* Zr₂PtS₆ (P-3m1): rev-vdW-DF2 cell volume (9 atoms) 189.4 Å³
* TlSbSe₂ (R3m): r²SCAN+rVV10 cell volume (hexagonal axes) 341.3 Å³, number of atoms in the cell 12, volume per atom 28.44 Å³
* NbMo₂B₆ (R-3m): DFT-PBEsol volume of the conventional unit cell (hexagonal axes, 27 atoms) 237.9 Å³
* L10 FeNi (P4/mmm): DFT-PBEsol unit-cell volume 21.51 Å³, number of formula units Z 1
* Ti₃S₃Se₂Te (Cm): optB88-vdW unit cell volume (Z = 2) 396.6 Å³
* Pb3Nb4O13 (R3m): DFT-r2SCAN cell volume V (hexagonal axes) 898.2 Å³, number of atoms in the cell 60, volume per atom 14.97 Å³
* GeSi2 (I41/amd): PET-OMat-S (machine-learned potential) cell volume V (Z = 4) 256.5 Å³
* Al4GeO8 (P42/nnm): DFT-r2SCAN conventional cell volume 240.5 Å³, number of atoms in the cell 26
* Ni₃Cu₇ (C2/m): DFT-r2SCAN unit cell volume (Z = 2) 221.0 Å³, volume per atom 11.05 Å³
* Ba₂B₂S₅ (P1): DFT-r2SCAN volume of the conventional unit cell 257.3 Å³, number of formula units Z 1
* K₂NaSbO₄ (I-4): DFT (LDA) (remark: doubtful: it relaxed to a cell whose proportions differ from the given one's by over 8%) conventional cell volume 269.8 Å³, number of formula units Z 2
* Li₂BaSiTe₄ (I-42m): DFT-r2SCAN cell volume (Z = 2) 510.6 Å³
* Mg5Zn (P-6m2): PET-OMat-S (machine-learned potential) conventional cell volume (6 atoms) 128.1 Å³
* Ge₂STe (Pm): DFT-PBEsol volume of the conventional unit cell 96.12 Å³, number of atoms in the cell 4
* HfNb₂BiH (Ama2): DFT-r2SCAN unit cell volume (20 atoms) 332.4 Å³
* In₃PSb₂ (Imm2): PET-MAD-S 1.6+D3(BJ) (machine-learned potential) unit cell volume (12 atoms) 372.6 Å³
* HfSTe (P21/m): rev-vdW-DF2 unit cell volume 162.5 Å³, number of atoms in the cell 6
* NdMoO4Cl (Pbam): DFT-r2SCAN unit cell volume 1042 Å³, number of atoms in the cell 56
* HfZr₃N₄ (Cmmm): SevenNet-0 (machine-learned potential) cell volume V 194.4 Å³, number of formula units Z 2
* WPt₃Cu₂ (P4/mmm): DFT-r2SCAN volume of the conventional unit cell (6 atoms) 84.42 Å³
* MgCu₂TiS₄ (I-4): PET-OMat-S+D3(BJ) (machine-learned potential) unit cell volume 306.0 Å³, number of formula units Z 2
* LaMn₂Ge₂ (I4/mmm): DFT-PBEsol cell volume V 175.0 Å³, number of formula units Z 2
* PbGeSi₆C₆Sn₂ (Pm): PET-OMAD-S (machine-learned potential) unit cell volume (16 atoms) 249.3 Å³
* ScGe₂TaO₆ (Amm2): MACE-MPA-0 (machine-learned potential) volume of the unit cell 277.6 Å³, number of atoms in the cell 20, volume per atom 13.88 Å³
* BaPtGe₂ (R-3m): BLYP cell volume V (hexagonal axes, Z = 3) 310.5 Å³, volume per atom 25.88 Å³
* MgZn4O5 (R3m): SevenNet-0 (machine-learned potential) cell volume (hexagonal axes) 371.7 Å³, number of formula units Z 3, volume per atom 12.39 Å³
* Bi2Se3 (P21/m): BLYP cell volume (10 atoms) 372.9 Å³, volume per atom 37.29 Å³
* Dy₂TaNbO₈ (P2): DFT-PBEsol (remark: doubtful: the cells may be in different spin or electronic states, so their differences needn't come from the stated change) unit cell volume 145.4 Å³, number of formula units Z 1, volume per atom 12.12 Å³
* SrPdP6 (C2/m): WC unit cell volume 329.2 Å³, number of formula units Z 2, volume per atom 20.57 Å³
* cubic zirconium trialuminide: DFT-PBE cell volume 69.10 Å³, number of formula units Z 1
* 4H-ZnS (P63mc): PET-MAD-S 1.6 (machine-learned potential) unit cell volume (Z = 4) 156.7 Å³, volume per atom 19.59 Å³
* CI₂Se₄ (Pna2₁): rVV10 (remark: doubtful: it relaxed to a cell whose proportions differ from the given one's by over 8%) cell volume V 844.3 Å³, number of atoms in the cell 28